Simulation summary

cubic Laves phase lanthanum dialuminide by r2SCAN -> elastic modulus C33 149 GPa, elastic modulus C44 43.4 GPa, elastic modulus C66 43.4 GPa